Formula & Space group & Method & Result \\
\hline
NiPt9Ga2 intermetallic & P4/mmm & r²SCAN & energy above hull 40 meV/atom; cohesive energy 5.43 eV/atom; states at Fermi level 0.86 per eV per atom; unenhanced Sommerfeld coefficient 24.4 mJ/(mol K²); density 18.34 g/cm³; formation energy with spin-orbit coupling -0.290 eV/atom \\
Sc5Ni4Al & P4/mmm & r²SCAN & energy above hull 22 meV/atom; cohesive energy 4.70 eV/atom; states at Fermi level 0.63 per eV per atom; unenhanced Sommerfeld coefficient 14.8 mJ/(mol K²); density 4.94 g/cm³ \\
YMnAl4 intermetallic & Pmma & r²SCAN & energy above hull 69 meV/atom; cohesive energy 3.98 eV/atom; states at Fermi level 0.32 per eV per atom; unenhanced Sommerfeld coefficient 4.56 mJ/(mol K²); density 3.95 g/cm³ \\
AuSbAs & P213 & r²SCAN & energy above hull 27 meV/atom; cohesive energy 2.97 eV/atom; states at Fermi level 0.47 per eV per atom; unenhanced Sommerfeld coefficient 3.33 mJ/(mol K²); density 9.55 g/cm³; formation energy with spin-orbit coupling -0.039 eV/atom \\
La4Rh7As6 & Im-3m & r²SCAN & energy above hull 93 meV/atom; cohesive energy 5.21 eV/atom; states at Fermi level 0.56 per eV per atom; unenhanced Sommerfeld coefficient 22.4 mJ/(mol K²); density 8.94 g/cm³ \\
barium yttrium bismuth oxide Ba4YBi3O12 & Im-3m & r²SCAN & energy above hull 48 meV/atom; cohesive energy 4.95 eV/atom; states at Fermi level 0.19 per eV per atom; unenhanced Sommerfeld coefficient 9.0 mJ/(mol K²); density 7.40 g/cm³; formation energy with spin-orbit coupling -2.214 eV/atom \\
barium platinum aluminum oxide Ba5Pt2AlO11 & Pnma & r²SCAN & energy above hull 0.0 meV/atom; cohesive energy 5.28 eV/atom; states at Fermi level 0.35 per eV per atom; unenhanced Sommerfeld coefficient 15.8 mJ/(mol K²); density 7.00 g/cm³; formation energy with spin-orbit coupling -2.332 eV/atom \\
LaY6Sc intermetallic & P4/mmm & r²SCAN & energy above hull 66 meV/atom; cohesive energy 4.02 eV/atom; states at Fermi level 1.09 per eV per atom; unenhanced Sommerfeld coefficient 20.56 mJ/(mol K²); density 4.50 g/cm³ \\
scandium palladium telluride ScPd7Te2 & I4/mmm & r²SCAN & energy above hull 44 meV/atom; cohesive energy 4.24 eV/atom; states at Fermi level 0.51 per eV per atom; unenhanced Sommerfeld coefficient 12.0 mJ/(mol K²); density 9.55 g/cm³; formation energy with spin-orbit coupling -0.508 eV/atom \\
yttrium hafnium phosphide Y2HfP3 & I4/mmm & r²SCAN & energy above hull 55 meV/atom; cohesive energy 5.80 eV/atom; states at Fermi level 0.24 per eV per atom; unenhanced Sommerfeld coefficient 3.36 mJ/(mol K²); density 5.94 g/cm³; formation energy with spin-orbit coupling -1.670 eV/atom \\
sodium silver indium bromide NaAgInBr6 & P312 & r2SCAN+rVV10 & energy above hull 48 meV/atom; cohesive energy 2.66 eV/atom; states at Fermi level 0.61 per eV per atom; unenhanced Sommerfeld coefficient 12.96 mJ/(mol K²); density 4.62 g/cm³ \\
FePdPt14 intermetallic & Amm2 & r²SCAN & energy above hull 50 meV/atom; cohesive energy 5.57 eV/atom; states at Fermi level 1.32 per eV per atom; unenhanced Sommerfeld coefficient 49.9 mJ/(mol K²); density 19.79 g/cm³; formation energy with spin-orbit coupling -0.048 eV/atom \\